First-principles data

| Formula | Space group | System | Method | Remark | Result | measured |
|---|---|---|---|---|---|---|
| trigonal ordered Ga0.25Al0.75As | P3m1 | - | r²SCAN | - | crystallographic density Dx 4.089 g cm⁻³; avg. NN distance rNN 2.455 Å; lattice parameter a 4.003 Å; lattice constant c 13.18 Å; ⟨dNN⟩ (Ga site, 4-fold coordination) 2.459 Å | - |
| orthorhombic Dy2Se3 | Pnma | - | r²SCAN with independent particles and G0W0's gap | - | variation of the optical absorption onset with polarisation 0.01 eV; independent-particle electronic dielectric constant 7.62; maximum theoretical power conversion efficiency (PCE) of a solar absorber layer 500 nm thick 14.3 %; linear absorption coefficient at a wavelength of 589 nm 1.00 per μm | - |
| tetragonal RhRuTa6 | I4/mmm | - | r²SCAN | - | DOS(EF) 0.54 per eV per atom | - |
| Nb2FePtSn2 | I-42d | +1.5% biaxial strain in the (100) plane | PET-OMat-S (machine-learned potential) | - | lowest optical phonon frequency at Γ (imaginary shown as negative) 86.91 cm-1 | - |
| B-Ta2O5 | C2/c | interstitial Ta | HSE | further charges may be stable | (+3/+5) CTL above the VBM 3.60 eV; (+3/+5) CTL below the CBM 1.10 eV; (+1/+3) CTL above the VBM 3.83 eV; (+1/+3) CTL below the CBM 0.88 eV; (−1/+1) CTL above the VBM 4.22 eV; (−1/+1) CTL below the CBM 0.48 eV | - |
| tetragonal Ta2RaK2O7 | I4/mmm | - | r²SCAN | - | E_above_hull 0.0 meV/atom; cohesive energy (E_coh) 6.18 eV/atom; crystallographic density Dx 7.20 g cm⁻³; formation energy per atom including spin-orbit coupling -2.934 eV/atom | - |
| cubic CeB6 | Pm-3m | - | LAK | - | heat of formation -0.57 eV/atom | formation enthalpy -81 kcal/mol (298 K) |
| Mn3Pd7 | C2/m | (100) surface, 6.8 Å film | GGA-PBEsol | not the ground state | E_vac − EF 4.46 eV | - |
| amorphous Si0.7Ta0.3O2.15/GaN interface | - | - | r²SCAN with hybrid band edges | a learned potential made the glass | valence band offset (barrier for holes) 2.281 eV | - |
| trigonal Mo2Ti3Nb4 | P-3m1 | keeping the Nb4W3Mo2 lattice | HISS+SOC | - | DOS near EF (about ±0.2 eV) 1.002 states/eV per atom | - |
| Mg10FeO11 | P-1 | - | r²SCAN+U | - | magnetic moment 0.18 μB/atom | - |
| YMoB4 | Pbam | Mo vacancy | r²SCAN with HSE06 band edges | further charges may be stable | (−2/−1) CTL above the VBM 0.11 eV; (−2/−1) CTL below the CBM 0.42 eV | - |